Simulation summary

r2SCAN+rVV10 predicts that CuGa3As2Te2 [P-4m2] has an elongation of the equilibrium crystal habit of 1, an equilibrium crystal shape (ECS) flatness of 1.36, a dominant facet family's share of the equilibrium crystal shape (ECS) area of 56 %, an area-averaged γ of the equilibrium crystal shape (ECS) of 0.67 J/m2, a formation energy of a 5 nm nanoparticle of -0.231 eV per atom and a Wulff crystal sphericity of 0.93.

DFT-r2SCAN predicts that rhombohedral B6 Ga1 [R-3m] has an elongation of the equilibrium crystal habit of 1.3, an equilibrium crystal shape (ECS) flatness of 1, a dominant facet family's share of the equilibrium crystal shape (ECS) area of 36 %, an area-averaged γ of the equilibrium crystal shape (ECS) of 1.54 J/m2, a formation energy of a 5 nm nanoparticle of 0.256 eV per atom and a Wulff crystal sphericity of 0.94.

DFT-r2SCAN gives olivine-type dicalcium germanate an elongation of the equilibrium crystal habit of 1.043, an equilibrium crystal shape (ECS) flatness of 1.12, a dominant facet family's share of the equilibrium crystal shape (ECS) area of 27 %, an area-averaged γ of the equilibrium crystal shape (ECS) of 1.08 J/m2, a formation energy of a 5 nm nanoparticle of -2.679 eV per atom and a Wulff crystal sphericity of 0.94.

DFT-r2SCAN gives GaTi8N4 [I4/m] an elongation of the equilibrium crystal habit of 1.09, an equilibrium crystal shape (ECS) flatness of 1, a dominant facet family's share of the equilibrium crystal shape (ECS) area of 32 %, an area-averaged γ of the equilibrium crystal shape (ECS) of 2.20 J/m2, a formation energy of a 5 nm nanoparticle of -1.167 eV per atom and a Wulff crystal sphericity of 0.95.